DFT results

Au3MnMg2Sb3 (#44), double counting: fixed, bands: r2scan, kelvin: 600 by r2SCAN+DMFT at 600 K with no U on the anions and a fixed double counting, paramagnetic, with an assumed rate for phonons (remark: sensitive to the assumed scattering) => Seebeck coefficient S of the paramagnetic phase at T = 600 K from DMFT 65 μV K⁻¹